| Compound | Space group | System | Theory | E − E(FM start) [meV per Ni atom] |
|---|---|---|---|---|
| Pt5Ni3 | Cmmm, no. 65 | without spin polarization | DFT-PBEsol | 24.73 |